| Crystal | Space group | Functional | Remark | Result |
|---|---|---|---|---|
| aluminium tantalate | Pnc2, orthorhombic | r²SCAN | signs depend on the cell's orientation | Pockels coefficient (r33) 4.98 pm/V; Pockels coefficient (r51) 2.42 pm/V; Pockels coefficient (r13) 1.45 pm/V; Pockels coefficient (r42) 0.98 pm/V; Pockels coefficient (r23) 0.34 pm/V |
| Rb$_2$Se$_2$ | P-62m, hexagonal | r²SCAN and r²SCAN+rVV10 | signs depend on the cell's orientation | Pockels coefficient (r11) -0.41 pm/V |
| AgP$_3$Se$_6$ | C2, monoclinic | r²SCAN and r²SCAN+rVV10 | signs depend on the cell's orientation | Pockels coefficient (r22) -21.4 pm/V; Pockels coefficient (r41) -18.8 pm/V; Pockels coefficient (r61) -10.5 pm/V; Pockels coefficient (r52) -2.43 pm/V; Pockels coefficient (r43) 1.59 pm/V; Pockels coefficient (r32) 1.03 pm/V |
| zinc-blende beryllia | - | r²SCAN | signs depend on the cell's orientation | Pockels coefficient (r41) 0.63 pm/V |
| MgIn2Te4 | P-42m | r²SCAN and r²SCAN+rVV10 | signs depend on the cell's orientation | Pockels coefficient (r41) -5.46 pm/V; Pockels coefficient (r63) -4.61 pm/V |
| BMgO$_3$Rb | P2$_1$3, cubic | r²SCAN | signs depend on the cell's orientation | Pockels coefficient (r41) -0.15 pm/V |
| LaMg2H7 | P41212 | r²SCAN | signs depend on the cell's orientation | Pockels coefficient (r41) 0.27 pm/V |
| trisodium trithioarsenite | P2$_1$3, cubic | r²SCAN | signs depend on the cell's orientation | Pockels coefficient (r41) 0.29 pm/V |
| Al$_5$C$_3$N | P6$_3$mc, hexagonal | r²SCAN | signs depend on the cell's orientation | Pockels coefficient (r33) -0.92 pm/V; Pockels coefficient (r13) -0.64 pm/V; Pockels coefficient (r51) -0.43 pm/V |
| Al$_2$AsSb | I-42d, tetragonal | r²SCAN and r²SCAN+rVV10 | signs depend on the cell's orientation | Pockels coefficient (r41) 1.26 pm/V; Pockels coefficient (r63) 1.24 pm/V |
| Au$_2$BaGeS$_2$Se$_2$ | C2, monoclinic | r²SCAN and r²SCAN+rVV10 | signs depend on the cell's orientation | Pockels coefficient (r61) 4.89 pm/V; Pockels coefficient (r63) -4.20 pm/V; Pockels coefficient (r43) -4.11 pm/V; Pockels coefficient (r32) -1.83 pm/V; Pockels coefficient (r22) 1.69 pm/V; Pockels coefficient (r52) -1.47 pm/V |
| Al$_4$P$_6$S$_{18}$ | C2, monoclinic | r²SCAN and r²SCAN+rVV10 | signs depend on the cell's orientation | Pockels coefficient (r61) 0.72 pm/V; Pockels coefficient (r12) 0.69 pm/V; Pockels coefficient (r22) -0.65 pm/V; Pockels coefficient (r32) 0.35 pm/V; Pockels coefficient (r43) 0.13 pm/V; Pockels coefficient (r41) 0.08 pm/V |
| defect chalcopyrite HgGa2Se4 | I-4 | r²SCAN and r²SCAN+rVV10 | signs depend on the cell's orientation | Pockels coefficient (r41) -5.71 pm/V; Pockels coefficient (r63) -4.65 pm/V; Pockels coefficient (r51) 0.86 pm/V; Pockels coefficient (r13) 0.75 pm/V |
| Cd$_7$HgTe$_8$ | F-43m, cubic | r²SCAN and r²SCAN+rVV10 | signs depend on the cell's orientation | Pockels coefficient (r41) 7.41 pm/V |
| SSeZr | P3m1, trigonal | r²SCAN and r²SCAN+rVV10 | signs depend on the cell's orientation | Pockels coefficient (r51) -4.47 pm/V; Pockels coefficient (r22) -3.07 pm/V; Pockels coefficient (r33) 1.62 pm/V; Pockels coefficient (r13) 0.23 pm/V |
| orthorhombic κ-gallia | - | r²SCAN | signs depend on the cell's orientation | Pockels coefficient (r51) 0.80 pm/V; Pockels coefficient (r42) 0.43 pm/V; Pockels coefficient (r23) 0.38 pm/V; Pockels coefficient (r13) 0.22 pm/V; Pockels coefficient (r33) 0.11 pm/V |
| C$_6$H$_6$CaCl$_2$N$_2$O | Pc, monoclinic | r²SCAN and r²SCAN+rVV10 | signs depend on the cell's orientation | Pockels coefficient (r21) -0.06 pm/V; Pockels coefficient (r13) -0.05 pm/V; Pockels coefficient (r11) 0.02 pm/V; Pockels coefficient (r23) 0.01 pm/V |
| Al$_4$O$_{15}$Sr$_6$Y$_2$ | C2, monoclinic | r²SCAN | signs depend on the cell's orientation | Pockels coefficient (r63) -0.14 pm/V; Pockels coefficient (r43) 0.12 pm/V |
| quartz-type boron arsenate | - | r²SCAN | signs depend on the cell's orientation | Pockels coefficient (r11) -0.90 pm/V; Pockels coefficient (r41) -0.22 pm/V |
| F$_4$NaTl | P3$_1$21, trigonal | r²SCAN | signs depend on the cell's orientation | Pockels coefficient (r11) -0.06 pm/V; Pockels coefficient (r41) 0.05 pm/V |
| LaMgON | Pca21 | r²SCAN | signs depend on the cell's orientation | Pockels coefficient (r13) 3.50 pm/V; Pockels coefficient (r51) 3.19 pm/V; Pockels coefficient (r33) 2.99 pm/V; Pockels coefficient (r23) 2.52 pm/V; Pockels coefficient (r42) 0.38 pm/V |
| CaB2C6 | Fmm2 | r²SCAN | signs depend on the cell's orientation | Pockels coefficient (r33) 13.9 pm/V; Pockels coefficient (r51) -13.4 pm/V; Pockels coefficient (r13) -12.0 pm/V; Pockels coefficient (r23) 1.54 pm/V; Pockels coefficient (r42) 0.50 pm/V |
| α-quartz germanium oxide | P3$_1$21, trigonal | r²SCAN | signs depend on the cell's orientation | Pockels coefficient (r11) -0.98 pm/V; Pockels coefficient (r41) 0.08 pm/V |
| magnesium hexafluoroantimonate | C2, monoclinic | r²SCAN and r²SCAN+rVV10 | signs depend on the cell's orientation | Pockels coefficient (r32) -0.03 pm/V; Pockels coefficient (r63) 0.02 pm/V |